r2SCAN meta-GGA predicts that intermetallic ScCu2Ga2 (Immm) has a L* (CIELAB colour) of 74, an a* coordinate in CIELAB color space of 5, a CIELAB yellow-blue coordinate b* of 4 and a CIELAB chroma C* of 6.
r2SCAN+U gives SrBiMn2O6 (strontium bismuth manganese oxide) (I4mm) a L* (CIELAB colour) of 43, an a* coordinate in CIELAB color space of 18, a CIELAB yellow-blue coordinate b* of 5 and a CIELAB chroma C* of 19.
r2SCAN meta-GGA gives TiW4B6 (titanium tungsten boride) (Cmmm) a L* (CIELAB colour) of 81, an a* coordinate in CIELAB color space of 1, a CIELAB yellow-blue coordinate b* of 8 and a CIELAB chroma C* of 8.
r2SCAN meta-GGA gives Mg2RuIn (Immm) a L* (CIELAB colour) of 70, an a* coordinate in CIELAB color space of 2, a CIELAB yellow-blue coordinate b* of -5 and a CIELAB chroma C* of 5.
r2SCAN meta-GGA gives Mg2Pd6B (magnesium palladium boride) (P4/mmm) a L* (CIELAB colour) of 83, an a* coordinate in CIELAB color space of 0.00, a CIELAB yellow-blue coordinate b* of 4 and a CIELAB chroma C* of 4.
r2SCAN meta-GGA predicts that intermetallic Y3Pt4Al2 (C2/m) has a L* (CIELAB colour) of 75, an a* coordinate in CIELAB color space of 7, a CIELAB yellow-blue coordinate b* of 4 and a CIELAB chroma C* of 8.
r2SCAN meta-GGA predicts that intermetallic HfNb2Ga2 (P4/mbm) has a L* (CIELAB colour) of 73, an a* coordinate in CIELAB color space of 1, a CIELAB yellow-blue coordinate b* of 0.00 and a CIELAB chroma C* of 1.
r2SCAN meta-GGA predicts that Pd2Pt6B (Fm-3m) has a L* (CIELAB colour) of 86, an a* coordinate in CIELAB color space of -1, a CIELAB yellow-blue coordinate b* of 7 and a CIELAB chroma C* of 7.
r2SCAN meta-GGA gives ThCr2Si2-type SmNi2As2 a L* (CIELAB colour) of 76, an a* coordinate in CIELAB color space of 0.00, a CIELAB yellow-blue coordinate b* of 10 and a CIELAB chroma C* of 10.
r2SCAN meta-GGA predicts that ScZrCS (P63mc) has a L* (CIELAB colour) of 69, an a* coordinate in CIELAB color space of -4, a CIELAB yellow-blue coordinate b* of -7 and a CIELAB chroma C* of 8.
r2SCAN meta-GGA predicts that intermetallic Mg2Ni3Ga (R-3m) has a L* (CIELAB colour) of 80, an a* coordinate in CIELAB color space of 3, a CIELAB yellow-blue coordinate b* of 7 and a CIELAB chroma C* of 8.
r2SCAN meta-GGA gives intermetallic Fe3Zn5 (Cmmm) a L* (CIELAB colour) of 76, an a* coordinate in CIELAB color space of 2, a CIELAB yellow-blue coordinate b* of 2 and a CIELAB chroma C* of 3.